We ran r²SCAN on Cs2CuH4F10 [P21/c] and found that its average atomic basin volume of cesium from Bader analysis is 34.5 Å3, its average atomic basin volume of copper from Bader analysis is 6.3 Å3, its average atomic basin volume of hydrogen from Bader analysis is 1.0 Å3 and its average atomic basin volume of fluorine from Bader analysis is 16.3 Å3.